With r2SCAN, we obtain for Al3Ca2Si3O13 (space group No. 11) a total spin moment of 1.00 μB/formula unit.
With r²SCAN+rVV10, we obtain for Sn3S5 (space group No. 6) a net magnetisation of 0.00 μB per formula unit.
Calculations on Y6Rh2Au (space group Immm) with r2SCAN yield a magnetic moment of 0.39 μB/formula unit.
With r2SCAN, we obtain for GaAg3Y4 (space group No. 166) a net magnetic moment of 0.00 μB/formula unit.
Calculations on NiFe3GdB4 (space group No. 31) with r2SCAN yield a magnetic moment of 0.00 μB/formula unit.
With r2SCAN, we obtain for Ti13Sn8N7 (space group R-3m) (remark: the magnetic order is undecided) a total magnetic moment of 0.90 μB/formula unit.
With r²SCAN+U, we obtain for clinopyroxene FeMgSi2O6 (space group No. 15) a net magnetic moment of 0.00 μB/formula unit.
With r²SCAN+rVV10, we obtain for SnGaCdSb3 (space group No. 44) a magnetic moment per formula unit of 0.00 μB.
With r2SCAN, we obtain for manganese aluminium boride MAB phase (remark: other calculations of this phase find no net moment) a total magnetic moment per formula unit of 3.90 μ_B.
Calculations on Fe2Bi2Sr3O9 (space group No. 44) with r²SCAN+rVV10 yield a net moment per formula unit of 0.31 μB.
With r2SCAN, we obtain for Pt4SrP6 (space group No. 15) a magnetic moment per formula unit of 0.00 μB.
Calculations on Fe3Cu4Cs4S8 (space group No. 23) with r2SCAN yield a magnetic moment of 4.00 μB/formula unit.
With r2SCAN, we obtain for U2NiAgSn2 (space group P-6m2) (remark: another spin order may be lower) a magnetic moment of 6.16 μB per formula unit.
Calculations on Pt7Ni5 (space group No. 123) with r2SCAN yield a magnetic moment of 7.24 μB per formula unit.
Calculations on PtGdGe (space group No. 62) with r2SCAN yield a total magnetic moment of 0.00 μB/formula unit.
Calculations on Li3Ag14IBr18 (space group P31m) with r²SCAN+D4 yield a net magnetic moment of 0.00 μB per formula unit.